Simulation summary

When intermetallic Ti2Ta5W (C2) is calculated with SevenNet-l3i5 (machine-learned potential), the unit cell volume (16 atoms) is 283.1 Å³.